First-principles data

EAM (force field) run on TiCo₄Ag₃ (I4/mmm, No. 139) finished: shear modulus (Hill average) = 49.83 GPa, Young's modulus (Hill average) = 134.6 GPa, elastic constant C11 = 195.0 GPa, elastic constant C12 = 124.6 GPa, elastic constant C13 = 135.7 GPa, elastic constant C33 = 171.7 GPa
PET-OMat-S (machine-learned potential) run on Ti2Nb2NiAl7 (Imm2) finished: shear modulus (Hill average) = 69.61 GPa, Young's modulus (Hill average) = 175.5 GPa, Poisson's ratio (Hill average) = 0.261, longitudinal speed of sound in a polycrystal = 6.769 km/s, transverse speed of sound in a polycrystal = 3.850 km/s, elastic Debye temperature = 510.0 K
DFT-PBEsol run on MgCd₃Se₂Te₂ (P3m1, No. 156) finished: shear modulus (Hill average) = 13.21 GPa, Young's modulus (Hill average) = 36.05 GPa, elastic constant C11 = 63.61 GPa, elastic constant C12 = 37.03 GPa, elastic constant C13 = 31.85 GPa
DFT-PBEsol run on Rb2MnBr4 (I4/mmm) (remark: not the ground state) finished: shear modulus (Hill average) = 7.91 GPa, Young's modulus (Hill average) = 20.84 GPa, elastic constant C11 = 36.08 GPa, elastic constant C12 = 8.58 GPa, elastic constant C13 = 11.87 GPa, elastic constant C33 = 35.44 GPa
DFT-PBEsol run on CrAl (Fd3̄m, No. 227) finished: shear modulus (Hill average) = 61.85 GPa, Young's modulus (Hill average) = 162.0 GPa, largest spin moment on one atom = 1.314 μB, Poisson's ratio (Hill average) = 0.309, longitudinal speed of sound in a polycrystal = 6.575 km/s
DFT-PBEsol run on GaAlO3 (R-3) finished: shear modulus (Hill average) = 117.2 GPa, Young's modulus (Hill average) = 300.7 GPa, elastic constant C11 = 422.4 GPa, elastic constant C12 = 166.4 GPa, elastic constant C13 = 125.4 GPa
Stillinger-Weber (force field) run on Hg4Zn2S3Se3 (P3m1) finished: shear modulus (Hill average) = 25.29 GPa, Young's modulus (Hill average) = 67.40 GPa, elastic constant C11 = 102.6 GPa, elastic constant C12 = 51.80 GPa, elastic constant C13 = 46.39 GPa, elastic constant C33 = 108.3 GPa
MACE-MPA-0 (machine-learned potential) run on BaPdO₃ (P6₃mc, No. 186) finished: shear modulus (Hill average) = 28.33 GPa, Young's modulus (Hill average) = 73.74 GPa, elastic constant C11 = 105.2 GPa, elastic constant C12 = 40.30 GPa, elastic constant C13 = 27.93 GPa, elastic constant C33 = 160.1 GPa
DFT-PBEsol run on CuAgAl₂O₄ (R3̄m, No. 166), superlattice, 1/1 stacking finished: shear modulus (Hill average) = 73.10 GPa, Young's modulus (Hill average) = 192.7 GPa, elastic constant C11 = 302.7 GPa, elastic constant C12 = 82.39 GPa, elastic constant C13 = 82.88 GPa, elastic constant C33 = 535.3 GPa
PET-OMAD-S (machine-learned potential) run on Lu₃Zr₂N₄ (P3̄m1, No. 164) finished: shear modulus (Hill average) = 108.9 GPa, Young's modulus (Hill average) = 271.2 GPa, elastic constant C11 = 343.4 GPa, elastic constant C12 = 101.0 GPa, elastic constant C13 = 95.15 GPa, elastic constant C33 = 330.2 GPa
PET-OMat-S (machine-learned potential) run on Ba4Ge2SeS7 (P1) finished: shear modulus (Hill average) = 11.55 GPa, Young's modulus (Hill average) = 30.04 GPa, Poisson's ratio (Hill average) = 0.300, longitudinal speed of sound in a polycrystal = 3.173 km/s, transverse speed of sound in a polycrystal = 1.696 km/s, elastic Debye temperature = 182.6 K
Hartree-Fock run on Bi₂ScAlO₆ (R3, No. 146) (remark: doubtful) finished: shear modulus (Hill average) = 45.06 GPa, Young's modulus (Hill average) = 117.8 GPa, highest zone-centre vibration of the computed cell = 790.2 cm⁻¹, energy of mixing from BiAlO3 and BiScO3 in the R3c structure = 22.73 meV/atom, Poisson's ratio (Hill average) = 0.307, longitudinal speed of sound in a polycrystal = 4.708 km/s
MACE-MPA-0 (machine-learned potential) run on MnCo₂Pt₈ (C2/m, No. 12) finished: shear modulus (Hill average) = 87.70 GPa, Young's modulus (Hill average) = 234.2 GPa, Poisson's ratio (Hill average) = 0.335, longitudinal speed of sound in a polycrystal = 4.472 km/s, transverse speed of sound in a polycrystal = 2.225 km/s, elastic Debye temperature = 303.0 K
SevenNet-0 (machine-learned potential) run on Mg₃TaO₄ (Cmmm, No. 65), same cell size and shape as Mg₃VO₄ finished: shear modulus (Hill average) = 34.58 GPa, Young's modulus (Hill average) = 97.41 GPa, Poisson's ratio (Hill average) = 0.409, longitudinal speed of sound in a polycrystal = 5.795 km/s, transverse speed of sound in a polycrystal = 2.278 km/s, elastic Debye temperature = 358.0 K
EAM (force field) run on Co₄PtPd₄ (I4/mmm, No. 139) finished: shear modulus (Hill average) = 65.01 GPa, Young's modulus (Hill average) = 176.4 GPa, elastic constant C11 = 311.1 GPa, elastic constant C12 = 121.2 GPa, elastic constant C13 = 181.5 GPa, elastic constant C33 = 262.6 GPa
PET-OMAD-S (machine-learned potential) run on SrCuSeF (P4/nmm, No. 129) finished: shear modulus (Hill average) = 30.12 GPa, Young's modulus (Hill average) = 78.08 GPa, elastic constant C11 = 126.2 GPa, elastic constant C12 = 30.22 GPa, elastic constant C13 = 47.32 GPa, elastic constant C33 = 79.22 GPa